Simulation summary

LiAcOsH6 (space group P-6m2, #187) by r2SCAN -> electron mass (in the ab plane) 1.6 m_e, electron mass (along c) 0.64 m_e
Cu4Hf7S16 (space group R3m) by r2SCAN -> electron mass (in the ab plane) 0.44 m_e, electron mass (along c) 0.37 m_e
Rb2Cd2PdBr8 (space group C2/m, #12) by r2SCAN+rVV10 -> electron mass (along b) 0.88 m_e
Pr2GeI2 (space group P-3m1, #164) by r2SCAN+rVV10 -> electron mass (in the ab plane) 0.21 m_e, electron mass (along c) 1.2 m_e
SrF4 (space group C2/m) by r2SCAN -> electron mass (at 5° from [10−1]) 2.7 m_e
BiAl2S4 (space group P4/nnc, #126) by r2SCAN -> electron mass (in the ab plane) 3.3 m_e, electron mass (along c) 2.1 m_e
Sr3FeMoO7 (space group I4mm, #107) by r2SCAN+U -> electron mass (in the ab plane) 5.6 m_e, electron mass (along c) 30 m_e
L-antimony(III) oxyfluoride (space group Pnma, #62) by r2SCAN+rVV10 -> electron mass (along b) 0.62 m_e, electron mass (along a) 0.76 m_e, electron mass (along c) 1.7 m_e
La4N2S3 (space group C2/m, #12) by r2SCAN+rVV10 -> electron mass (along b) 0.53 m_e, electron mass (at 8° from a) 1.5 m_e, electron mass (at 8° from the normal to the ab plane) 5.5 m_e
LuCuSeS (space group P3m1, #156) by r2SCAN -> electron mass (in the ab plane) 0.53 m_e, electron mass (along c) 13 m_e
CrH2P3O10 (space group P2_1/c, #14) by r2SCAN+U -> electron mass (at 8° from the normal to the bc plane) 28 m_e, electron mass (along b) 40 m_e, electron mass (at 8° from c) 46 m_e
C26H18Cl6N2O2 (space group P-1, #2) by r2SCAN+rVV10 -> electron mass (at 19° from [10−1]) 18 m_e
NaAg4F7 (space group P1, #1) by r2SCAN -> electron mass (at 13° from [011]) 7.2 m_e, electron mass (at 14° from [1−11]) 16 m_e
C12H14N2NiO4 (space group C2/c, #15) by r2SCAN+rVV10 -> electron mass (at 5° from c) 9.8 m_e, electron mass (along b) 13 m_e, electron mass (at 5° from the normal to the bc plane) 24 m_e
Li3ZrCl7 (space group Cm, #8) by r2SCAN+rVV10 -> electron mass (at 5° from [10−1]) 5.7 m_e, electron mass (at 31° from the normal to the ab plane) 6.5 m_e, electron mass (along b) 8.3 m_e
NaBaSbS3 (space group P21/c) by r2SCAN+rVV10 -> electron mass (at 2° from a) 0.25 m_e, electron mass (along b) 2.2 m_e, electron mass (at 2° from the normal to the ab plane) 3.9 m_e
SrPdF6 (space group R-3, #148) by r2SCAN -> electron mass (in the ab plane) 5.6 m_e, electron mass (along c) 6.8 m_e
Na4P2O7 (space group P212121) by r2SCAN -> electron mass (along c) 0.55 m_e, electron mass (along a) 0.55 m_e, electron mass (along b) 0.56 m_e
Ag2TeCl6 (space group R-3, #148) by r2SCAN+rVV10 -> electron mass (in the ab plane) 1.6 m_e, electron mass (along c) 6.6 m_e
chervetite (lead pyrovanadate) by r2SCAN -> electron mass (at 6° from a) 3.4 m_e, electron mass (along b) 5.6 m_e, electron mass (at 6° from the normal to the ab plane) 10 m_e
octalithium stannate (Li8SnO6) (space group R-3, #148) by r2SCAN -> electron mass (in the ab plane) 0.68 m_e, electron mass (along c) 0.58 m_e
K2Hf(PO4)2 (space group P-3) by r2SCAN -> electron mass (in the ab plane) 0.63 m_e, electron mass (along c) 0.69 m_e
PbBi6S10 (space group R-3m) by r2SCAN+rVV10 -> electron mass (in the ab plane) 0.18 m_e
Sn2GeS4 (space group P21/c) by r2SCAN+rVV10 -> electron mass (at 10° from c) 0.31 m_e, electron mass (along b) 0.74 m_e, electron mass (at 10° from the normal to the bc plane) 1.3 m_e
BaYAgF6 (space group P-31c, #163) by r2SCAN -> electron mass (in the ab plane) 0.63 m_e, electron mass (along c) 0.68 m_e
SiAs2 (space group C2/m) by r2SCAN+rVV10 -> electron mass (along b) 0.16 m_e, electron mass (along [10−1]) 0.41 m_e, electron mass (at 24° from the normal to the ab plane) 3.2 m_e
Ba2AgPuO6 (space group C2/m) by r2SCAN -> electron mass (at 3° from the normal to the ab plane) 8.0 m_e, electron mass (at 3° from a) 9.4 m_e, electron mass (along b) 10 m_e
C15H12AgF3N4O3S (space group P-1, #2) by r2SCAN+rVV10 -> electron mass (at 19° from [111]) 2.7 m_e, electron mass (at 16° from [10−1]) 8.2 m_e, electron mass (at 18° from [1−11]) 20 m_e
InTeSe (space group P2_1/c, #14) by r2SCAN+rVV10 -> electron mass (along b) 0.25 m_e, electron mass (at 4° from the normal to the bc plane) 0.29 m_e, electron mass (at 4° from c) 0.49 m_e
Pa2N3F (space group C2/m, #12) by r2SCAN -> electron mass (at 11° from c) 2.4 m_e, electron mass (along b) 3.1 m_e, electron mass (at 11° from the normal to the bc plane) 8.4 m_e
MnScPaO6 (space group P312, #149) by r2SCAN+U -> electron mass (in the ab plane) 11 m_e
C12H30I4N2 (space group C2/m, #12) by r2SCAN+rVV10 -> electron mass (at 2° from a) 3.3 m_e, electron mass (along b) 28 m_e